Computed values

| Formula | Symmetry | Theory | Result |
|---|---|---|---|
| ZnRh₂Ge | Fm3̄m | r²SCAN | 4d-projected local density of states at the Fermi level per eV per rhodium atom 0.43; 3d-projected local density of states at the Fermi level per eV per zinc atom 0.008; 4s-projected local density of states at the Fermi level per eV per germanium atom 0.094; 4p-projected local density of states at the Fermi level per eV per germanium atom 0.24 |
| Al₂Au₄Zr₃ | C2/m | r²SCAN | 4d-projected local density of states at the Fermi level per eV per zirconium atom 0.73; 5d-projected local density of states at the Fermi level per eV per gold atom 0.10; 3p-projected local density of states at the Fermi level per eV per aluminum atom 0.34 |
| IrNiCa₂ | R3m | r2SCAN+rVV10 | 3d-projected local density of states at the Fermi level per eV per calcium atom 0.27; 3d-projected local density of states at the Fermi level per eV per nickel atom 1.40; 5d-projected local density of states at the Fermi level per eV per iridium atom 1.08 |
| AuCa₂Sb | P4/mmm | r2SCAN+rVV10 | 3d-projected local density of states at the Fermi level per eV per calcium atom 0.18; 5d-projected local density of states at the Fermi level per eV per gold atom 0.018; 5s-projected local density of states at the Fermi level per eV per antimony atom 0.013; 5p-projected local density of states at the Fermi level per eV per antimony atom 0.37 |
| AgCs₂Se₆ | P1̄ | r2SCAN+rVV10 | 4d-projected local density of states at the Fermi level per eV per silver atom 0.19; 4p-projected local density of states at the Fermi level per eV per selenium atom 0.27 |
| Al₈Co₂Nd | Pbam | r²SCAN | 5d-projected local density of states at the Fermi level per eV per neodymium atom 0.61; 3d-projected local density of states at the Fermi level per eV per cobalt atom 0.64; 3p-projected local density of states at the Fermi level per eV per aluminum atom 0.19 |
| Zn₄CuY | Pmma | r²SCAN | 4d-projected local density of states at the Fermi level per eV per yttrium atom 1.05; 3d-projected local density of states at the Fermi level per eV per copper atom 0.065; 3d-projected local density of states at the Fermi level per eV per zinc atom 0.009 |
| Ir5CuGa4 | P4/mmm | r²SCAN | 5d-projected local density of states at the Fermi level per eV per iridium atom 0.33; 3d-projected local density of states at the Fermi level per eV per copper atom 0.31; 4s-projected local density of states at the Fermi level per eV per gallium atom 0.040; 4p-projected local density of states at the Fermi level per eV per gallium atom 0.067 |
| Ti₆NiN₄ | Cmcm | r²SCAN | 3d-projected local density of states at the Fermi level per eV per nickel atom 0.57; 3d-projected local density of states at the Fermi level per eV per titanium atom 0.66; 2p-projected local density of states at the Fermi level per eV per nitrogen atom 0.070 |
| Ag12GaAl3 | P4/mmm | r²SCAN | 4d-projected local density of states at the Fermi level per eV per silver atom 0.053; 4s-projected local density of states at the Fermi level per eV per gallium atom 0.099; 4p-projected local density of states at the Fermi level per eV per gallium atom 0.58; 3p-projected local density of states at the Fermi level per eV per aluminum atom 0.54 |
| GdRuGa3 | Pm-3m | r²SCAN | 5d-projected local density of states at the Fermi level per eV per gadolinium atom 0.35; 4f-projected local density of states at the Fermi level per eV per gadolinium atom 0.035; 4d-projected local density of states at the Fermi level per eV per ruthenium atom 0.68; 4s-projected local density of states at the Fermi level per eV per gallium atom 0.039; 4p-projected local density of states at the Fermi level per eV per gallium atom 0.18 |
| IrLa₅Ge₂ | Pbam | r²SCAN | 5d-projected local density of states at the Fermi level per eV per lanthanum atom 0.84; 4f-projected local density of states at the Fermi level per eV per lanthanum atom 0.076; 5d-projected local density of states at the Fermi level per eV per iridium atom 0.15; 4s-projected local density of states at the Fermi level per eV per germanium atom 0.007; 4p-projected local density of states at the Fermi level per eV per germanium atom 0.21 |
| GaCuCa | Imm2 | r²SCAN | 3d-projected local density of states at the Fermi level per eV per calcium atom 0.40; 3d-projected local density of states at the Fermi level per eV per copper atom 0.11; 4s-projected local density of states at the Fermi level per eV per gallium atom 0.043; 4p-projected local density of states at the Fermi level per eV per gallium atom 0.76 |
| Cr₄W₂V₃ | P3̄m1 | r²SCAN | 3d-projected local density of states at the Fermi level per eV per vanadium atom 0.45; 5d-projected local density of states at the Fermi level per eV per tungsten atom 0.21; 3d-projected local density of states at the Fermi level per eV per chromium atom 0.44 |
| BiSc₂O | P4/nmm | r²SCAN | 3d-projected local density of states at the Fermi level per eV per scandium atom 0.80; 6s-projected local density of states at the Fermi level per eV per bismuth atom 0.008; 6p-projected local density of states at the Fermi level per eV per bismuth atom 0.096; 2p-projected local density of states at the Fermi level per eV per oxygen atom 0.031 |
| Ru₄Cr₉ | R3̄m | r²SCAN | 3d-projected local density of states at the Fermi level per eV per chromium atom 0.73; 4d-projected local density of states at the Fermi level per eV per ruthenium atom 0.69 |